[MACE-MPA-0 (machine-learned potential)] Sc4Ga2Ge3O15 [Cc]: unit cell volume = 1204 Å³, number of atoms in the cell = 96, volume per atom = 12.54 Å³
[PBEsol] Ga5PAs3Sb [No. 44]: cell volume V = 464.3 Å³, number of formula units Z = 2
[SevenNet-l3i5 (machine-learned potential)] Pd8B3C [P422]: volume of the unit cell = 144.8 Å³, number of atoms in the cell = 12, volume per atom = 12.07 Å³
[GFN1-xTB (tight binding)] Ti3HfO8 [No. 115]: cell volume V = 129.9 Å³, number of formula units Z = 1, volume per atom = 10.82 Å³
[PET-OMat-S (machine-learned potential)] TiCr5In2 [P-4m2]: cell volume (Z = 1) = 117.5 Å³, volume per atom = 14.69 Å³
[LAK] ordered Sn0.75Si0.25O2 [No. 65]: volume of the unit cell (24 atoms) = 264.8 Å³, volume per atom = 11.03 Å³
[optB88-vdW] Pt3TiTeSe7 [Cm]: volume of the unit cell (24 atoms) = 560.5 Å³
[r²SCAN] Ni3IrY4 [No. 139]: volume of the unit cell = 619.4 Å³, number of formula units Z = 4
[optB88-vdW] Ti [No. 229]: conventional cell volume = 34.02 Å³, number of atoms in the cell = 2, volume per atom = 17.01 Å³
[r²SCAN] Cd4MgSeTe4 [No. 44]: conventional cell volume = 672.0 Å³, number of formula units Z = 2
[rev-vdW-DF2] AlCuRu [No. 216]: cell volume = 182.9 Å³, number of atoms in the cell = 12
[PBE] NbScSr4Se8 [No. 12]: unit cell volume = 822.2 Å³, number of formula units Z = 2